First-principles data

r²SCAN predicts that orthorhombic Ag₂O₃ (Fdd2) (remark: signs depend on the cell's orientation) has a purely electronic Pockels coefficient r33 of -5.56 pm/V, a purely electronic Pockels coefficient r51 of -2.78 pm/V, a purely electronic Pockels coefficient r42 of 1.44 pm/V, a purely electronic Pockels coefficient r23 of 1.00 pm/V and a purely electronic Pockels coefficient r13 of -1.73 pm/V. r²SCAN predicts that tetragonal La₅Al₂Sb (I4/mcm) has a net magnetic moment μ of 0.1 μ_B/atom. HSE gives cubic ScHfMo₄ (F-43m) (5 GPa) a minimum optical phonon frequency ω_min at the Γ point (imaginary modes negative) of 148.8 cm⁻¹. r2SCAN+U and HSE06 gives rhombohedral FeCrF₆ (R-3) a low-frequency dielectric constant of 7. HSE gives tetragonal ZrMoAl₆ (P4/mmm) a formation energy per atom of -0.4 eV/atom. r2SCAN+rVV10 predicts that triclinic C₂₄H₂₆Br₂Si₂ (P-1) has a B/G of 2.30, a compressional wave velocity of 3.23 km/s, a shear-wave speed c_s of 1.70 km/s, an average acoustic velocity of 1.90 km/s, a Debye temperature T_D of 254 K and a minimum lattice thermal conductivity κ_min of 0.75 W/(m K). HSE gives P on Al's site in amorphous HfAl2O5 (mean over sites) (remark: this method failed its lab check; a learned potential made the glass) a (+2/0) level relative to the valence band maximum of 3.55 eV and a (+2/0) level's depth below the conduction band minimum of 2.18 eV. r²SCAN predicts that hexagonal Y₃GaN₂ (P6₃/mmc) has an absorptive part of the interband relative permittivity at 3 eV of 5.3 and an absorptive part of the interband relative permittivity at 5 eV of 6.2. r²SCAN predicts that Pd4InSn (C2/m) has a mean imaginary part of the interband dielectric function from 800 to 2500 nm of 13. r²SCAN gives tetragonal CrZn₃ (I4/mmm) a Cr 3d partial density of states at the Fermi level per eV per Cr atom of 0.56 and a Zn 3d partial density of states at the Fermi level per eV per Zn atom of 0.008. r2SCAN+rVV10 shifted to the HSE06 gap gives triclinic C₃₀H₂₆Cu₃N₄O₁₀ (P-1) a computed optical absorption onset relative to E_g of 0.10 eV, a direct absorption onset at α = 10 μm⁻¹ of 2.86 eV, an absorption coefficient at 589 nm from direct transitions of 0.00 per μm and a theoretical maximum power conversion efficiency of a 0.5 μm thick solar cell from direct absorption of 16.2 %. HSE gives Nd[B(OH)4](SO4)·2H2O (P21/m) (remark: 4f levels left out) a computed bandgap energy of 7.4 eV. r²SCAN predicts that cubic LiPd₄In (F-43m) has a volumetric mass density of 8.948 g/cm3, an avg. NN distance r_NN of 2.768 Å, a cell parameter a of 7.407 Å and an average nearest-neighbor distance around Pd (CN = 6) of 2.619 Å. r2SCAN+rVV10 predicts that tetragonal La₄SnBi₂ (I-42d) has an avg. Bader charge (La) of 1.30 e, an avg. Bader charge (Sn) of -1.89 e and an avg. Bader charge (Bi) of -1.66 e. r2SCAN+rVV10 predicts that the neutral mercury vacancy in trigonal Mg₂HgTe₃ (P3m1) has a change in net spin moment caused by a single vacancy of 0.00 μ_B. r2SCAN+SOC predicts that trigonal HfW₂AlN₄ (P3m1) has an average volume per atom of 12 Å^3/atom.